{"compound": "NaSr4B3N6", "space_group": "#229", "system": "gap: HSE06, wavelength: 589, thickness: 500", "method": "an independent-particle absorption spectrum (r²SCAN, shifted to HSE06's gap)", "calculated absorption onset relative to the band gap [eV]": 1.38, "polarization anisotropy of the absorption onset [eV]": 0.00, "optical absorption coefficient α at 589 nm [per μm]": 0.00, "maximum theoretical power conversion efficiency (PCE) of a solar absorber layer 500 nm thick [%]": 0.0, "refractive index at a wavelength of 589 nm": 2.01, "birefringence at 589 nm": 0.000}